[r²SCAN+U] Mg14NiMnO16 in P4/mmm: magnitude of CQ(Mn) = 15.9 MHz, highest pure quadrupole resonance frequency of manganese = 4.76 MHz
[r2SCAN meta-GGA] monoclinic calcium aluminum niobium oxide (Ca2AlNbO6) in P21/c: magnitude of CQ(Al) = 0.538 MHz, highest pure quadrupole resonance frequency of aluminum = 0.151 MHz, electric field gradient (EFG) Vzz at niobium nuclei = -0.95 ×10²¹ V/m², EFG asymmetry parameter η at the Nb site = 0.88, magnitude of CQ(Nb) = 7.32 MHz, highest pure quadrupole resonance frequency of niobium = 1.14 MHz
[r²SCAN+rVV10] monoclinic manganese chromium telluride (MnCrTe4) in P2/m: magnitude of CQ(Cr) = 1.65 MHz, highest pure quadrupole resonance frequency of chromium = 0.827 MHz
[r2SCAN meta-GGA] Zr2Ti3Ni2 in C2/m: magnitude of CQ(Ni) = 19.6 MHz, highest pure quadrupole resonance frequency of nickel = 9.83 MHz